* Hf2ZrRhAu2Al3 in Amm2: optB88-vdW density of states N(E) averaged over approximately E<sub>F</sub> ± 0.2 eV 0.483 states/eV per atom
* orthorhombic CoP<sub>2</sub>Ta in Pnma, orthorhombic: r2SCAN meta-GGA CIE 1976 lightness 74, CIELAB a* (+ red, − green) -1, CIE 1976 b* coordinate 1, CIELAB chroma C* 2